Nb₂SbO₇F (Cmmm), (001) in-plane biaxial strain of -3% by HSE06 (remark: doubtful) → hole effective mass m_h* harmonically averaged over directions 1.958 mₑ
C₁₀O₁₀Re₂ (C2/c) by r2SCAN+rVV10 (remark: doubtful) → hole effective mass m_h* harmonically averaged over directions 4.002 mₑ